Simulation summary

When wurtzite GaAs (P63mc, No. 186) (-1.5% equibiaxial strain in (11-20)) is calculated with HSE06 hybrid DFT, the calculated band-gap energy is 1.3 eV. As measured, unstrained GaAs (sphalerite, F-43m) has a band gap of 1.43 eV (at Γ). We ran r2SCAN+rVV10 on triclinic Ag14Mn2Te9 (P-1, No. 2) and found that its calculated band-gap energy is 0.3 eV.